DFT results

We ran r2SCAN+U on Li<sub>2</sub>FeGaO<sub>4</sub> (#10) and found that its average partial charge on lithium by Bader partitioning is 0.90 e, its average partial charge on iron by Bader partitioning is 1.88 e, its average partial charge on gallium by Bader partitioning is 1.96 e and its average partial charge on oxygen by Bader partitioning is -1.41 e. When ordered CuAlTe<sub>0.5</sub>Se<sub>1.5</sub> (#5) is calculated with DFT-r2SCAN, the average partial charge on copper by Bader partitioning is 0.37 e, the average partial charge on aluminum by Bader partitioning is 2.15 e, the average partial charge on tellurium by Bader partitioning is -1.12 e and the average partial charge on selenium by Bader partitioning is -1.31 e. When CsLiHfS<sub>3</sub> (#63) is calculated with DFT-r2SCAN, the average partial charge on cesium by Bader partitioning is 0.82 e, the average partial charge on lithium by Bader partitioning is 0.86 e, the average partial charge on hafnium by Bader partitioning is 2.27 e and the average partial charge on sulfur by Bader partitioning is -1.32 e. When Zn2HfO4 (C2/m) is calculated with DFT-r2SCAN, the average partial charge on zinc by Bader partitioning is 1.32 e, the average partial charge on hafnium by Bader partitioning is 2.73 e and the average partial charge on oxygen by Bader partitioning is -1.34 e. We ran DFT-r2SCAN on Ag<sub>4</sub>Zn<sub>2</sub>Al<sub>5</sub> (#12) and found that its average partial charge on silver by Bader partitioning is -1.11 e, its average partial charge on zinc by Bader partitioning is -0.19 e and its average partial charge on aluminum by Bader partitioning is 0.96 e. When Ca2GeAs2 (Cmc21) is calculated with DFT-r2SCAN, the average partial charge on calcium by Bader partitioning is 1.41 e, the average partial charge on germanium by Bader partitioning is -0.03 e and the average partial charge on arsenic by Bader partitioning is -1.40 e. We ran DFT-r2SCAN on YScZn<sub>17</sub> (#160) and found that its average partial charge on yttrium by Bader partitioning is 1.62 e, its average partial charge on scandium by Bader partitioning is 1.53 e and its average partial charge on zinc by Bader partitioning is -0.18 e. When CaNiAs (P63/mmc) is calculated with DFT-r2SCAN, the average partial charge on calcium by Bader partitioning is 1.42 e, the average partial charge on nickel by Bader partitioning is -0.34 e and the average partial charge on arsenic by Bader partitioning is -1.08 e. When Co5Rh (Cmmm) is calculated with DFT-r2SCAN, the average partial charge on cobalt by Bader partitioning is 0.11 e and the average partial charge on rhodium by Bader partitioning is -0.57 e. We ran r2SCAN+U+rVV10 on Co<sub>2</sub>PdBr<sub>6</sub> (#15) and found that its average partial charge on cobalt by Bader partitioning is 1.09 e, its average partial charge on palladium by Bader partitioning is 0.52 e and its average partial charge on bromine by Bader partitioning is -0.45 e. When Sr4CrNb3O12 (Im-3m) is calculated with r2SCAN+U, the average partial charge on strontium by Bader partitioning is 1.64 e, the average partial charge on chromium by Bader partitioning is 1.88 e, the average partial charge on niobium by Bader partitioning is 2.61 e and the average partial charge on oxygen by Bader partitioning is -1.35 e. When Sc<sub>3</sub>HfTi<sub>2</sub>N<sub>6</sub> (#12) is calculated with DFT-r2SCAN, the average partial charge on scandium by Bader partitioning is 1.79 e, the average partial charge on hafnium by Bader partitioning is 2.23 e, the average partial charge on titanium by Bader partitioning is 1.87 e and the average partial charge on nitrogen by Bader partitioning is -1.89 e. We ran r2SCAN+rVV10 on C<sub>24</sub>H<sub>14</sub>O<sub>4</sub> (#2) and found that its average partial charge on carbon by Bader partitioning is 0.15 e, its average partial charge on hydrogen by Bader partitioning is 0.09 e and its average partial charge on oxygen by Bader partitioning is -1.19 e. We ran DFT-r2SCAN on Ca<sub>2</sub>InSn (#123) and found that its average partial charge on calcium by Bader partitioning is 1.32 e, its average partial charge on indium by Bader partitioning is -1.20 e and its average partial charge on tin by Bader partitioning is -1.44 e. We ran DFT-r2SCAN on Y<sub>2</sub>PtGa<sub>3</sub> (#8) and found that its average partial charge on yttrium by Bader partitioning is 1.68 e, its average partial charge on platinum by Bader partitioning is -1.82 e and its average partial charge on gallium by Bader partitioning is -0.51 e. When Al<sub>2</sub>S<sub>3</sub> (#9) is calculated with DFT-r2SCAN, the average partial charge on aluminum by Bader partitioning is 2.35 e and the average partial charge on sulfur by Bader partitioning is -1.56 e.